| Crystal | Space group | System | Theory | H2O adsorption energy (RPA) [eV] | NH3 adsorption energy (RPA) [eV] | E_ads(H2O) − E_ads(NH3) (RPA) [eV] |
|---|---|---|---|---|---|---|
| ordered W0.875Mo0.125 (10-11) | #166 | sites: 1 | RPA, on RPBE's structures | -0.82 | -1.24 | 0.42 |
| Os3Ir (0001) | #194 | sites: 1 | RPA, on RPBE's structures | -0.46 | -1.09 | 0.63 |